DFT (r2SCAN) gives Co1 Ge4 Pt2 [C2/m, No. 12] an incompressibility of 136 GPa.